## UPd5Al2 intermetallic (I4/mmm, #139), +2.25% biaxial strain in the (110) plane, other dimensions held
r2SCAN results
calculated band gap: 0.00 eV

## GaN(10-10) contacted by ScP
r2SCAN results
interface energy: 1.39 J/m²

## Nb2Pd (I4/mcm), on the lattice of Nb2Ni
r2SCAN results
remark: without LO-TO splitting
highest zone-center phonon: 399 cm⁻¹

## scandium hafnium nitride ScHf5N5 (C2/m, #12), (010) surface
r2SCAN results
surface energy: 1.68 J/m²

## Fm-3m Ir2P(110) on P213 RuSi(110)
r²SCAN+rVV10 results
remark: this method failed a lab check: work of separation
work of separation: 3.75 J/m²

## Mo3Rh (P63/mmc)
PBEsol results
lowest optical phonon at the zone centre (negative if imaginary): 46.18 cm⁻¹

## strontium zinc oxide Sr2ZnO3 (Pnma, #62), vanadium substituting for Zn
r²SCAN with HSE06 band edges results
transition level above valence band (+3/+2): 1.77 eV
transition level below conduction band (+3/+2): 2.53 eV
transition level above valence band (+2/+1): 2.63 eV
transition level below conduction band (+2/+1): 1.66 eV
transition level above valence band (+1/0): 4.02 eV

## Ni4Rh4Cu intermetallic (I4/mmm, #139)
r²SCAN + SOC results
orbital moments (spins along c, Ni): 0.061 μB
orbital moments (spins along a, Ni): 0.054 μB

## chromium iodide CrI3 (C2/m, #12)
r²SCAN+U+rVV10 results
Curie temperature: 71 K
mean field temperature: 129 K
Curie Weiss temperature: 129 K
magnon bandwidth: 37 meV
spin wave stiffness: 49 meV Å²
exchange stiffness: 0.43 pJ/m
experimental value: CrI3 (phase not stated): Curie temperature = 45 K (two-dimensional crystal), Curie-Weiss temperature = 70 K (fit above about 80 K)

## MgZn4S5 (I-4m2)
r²SCAN+rVV10 results
volume: 19.9 Å³ per atom

## C13H16Ru (P212121, #19), at 2 GPa
HSE06+D3 results
calculated smallest direct gap: 4.250 eV

## Cu3VTe2S2 (Cmm2, #35), at 600 K
r2SCAN results
cubic forces at classical thermal displacements percent of harmonic: 28
four phonon percent of heat carrying phonons scattering: 21
tunnelling percent of conductivity: 2

## Ca2Zn2SiGe (C2/m, #12)
PET-OMat-S (machine-learned potential) results
transverse speed of sound in a polycrystal: 2.937 km/s
elastic Debye temperature: 347.2 K

## Sn4Te5 (P-3m1), (0001) surface, ending in Te over Sn
r²SCAN+rVV10 results
work function: 5.04 eV

## Sr2CoPdIn4 intermetallic (Amm2, #38)
r2SCAN results
magnetic moment: 0.00 μB per atom

## Ca2Pt4Ga3Al intermetallic (P-4m2, #115), neutral missing Pt atom (site 3 of 3), 30-atom cell
PBEsol results
density of states within about 0.4 eV of the Fermi level: 0.425 states/eV per atom

## Mg2Cu3Zn intermetallic (R-3m, #166)
r2SCAN results
states at the Fermi level: 0.36 per eV per atom

## yttrium zirconium nitride YZr5N6 (C2/m, #12)
r2SCAN results
states at the Fermi level per eV per atom of its element (Y 4d): 0.25
states at the Fermi level per eV per atom of its element (Zr 4d): 0.54
states at the Fermi level per eV per atom of its element (N 2p): 0.10

## Mg2Al17 intermetallic (R-3m, #166)
r2SCAN results
unscreened plasma energy of free electrons: 7.34 eV
least unscreened plasma energy over polarisations: 7.20 eV
lowest plasmon: 14.99 eV
plasmonic quality −ε1/ε2 at 633 nm: 1.8
sunlight absorbed by an opaque piece: 11 %
daylight through a 10 nm film: 10 %

## C11H10ClNO3 (P21, #4)
r²SCAN+rVV10 shifted to the HSE06 gap results
calculated onset above band gap: 0.00 eV
onset of direct absorption at 10 per μm: 3.69 eV
direct absorption at 589 nm: 0.00 per μm
efficiency of an ideal solar cell 0.5 μm thick by direct absorption: 0.6 %

## In2NP (P3m1, #156), neutral missing P atom (site 1 of 2), 32-atom cell
r2SCAN results
mean outward shift of the defect site's first shell of neighbours: -0.092 Å
largest shift of a host atom: 0.451 Å

## strontium ruthenium iron oxide Sr4RuFe3O12 (P4/mmm, #123), neutral missing Sr atom, 40-atom cell
r2SCAN results
mean outward shift of the defect site's first shell of neighbours: 0.079 Å
largest shift of a host atom: 0.151 Å

## Ba2SrCaAu intermetallic (P4/mmm, #123)
r2SCAN results
quadrupole coupling size (Sr): 49.4 MHz
highest NQR line (Sr): 8.24 MHz
field gradient Vzz (Ca): 0.00 ×10²¹ V/m²

## Pd5NiGe4 (Pm), -1.5% uniaxial strain along [100]
MACE-MPA-0 (machine-learned potential) results
energy relative to the unstrained cell: 0.262 meV/atom
uniaxial stress, positive in tension: -0.328 GPa